formula  symmetry  method  result
Co5PdNi2  R3m, #160  DFT (r2SCAN)  formation enthalpy 0.04 eV/atom
ordered Sr0.5Ca0.5Pd  P4/mmm, #123  DFT (r2SCAN)  free-carrier plasma energy without interband screening 3.65 eV; minimum unscreened ħω_p over polarizations 3.53 eV; lowest volume plasmon energy Ep 9.73 eV; plasmonic quality factor −ε1/ε2 at 633 nm 0.92; solar absorptance of an opaque sample 37 %; light transmittance τv of a 10 nm layer 42 %
Rb3La2YO6  C2/m, #12  DFT (r2SCAN)  density of states effective mass for electrons 1.2 mₑ; CB effective density of states at 300 K 3.5e+19 cm^-3; spacing of the two lowest CBs 0.66 eV; effective mass of a hole (m*h) 3.5 mₑ; m*_DOS,h 6.2 mₑ; 300 K effective density of valence-band states NV 3.8e+20 cm^-3
ordered SbTeI0.75Cl0.25  Cm, #8  r2SCAN+D3(BJ)  min. optical phonon freq. at Γ (imag. as negative) 17.65 cm-1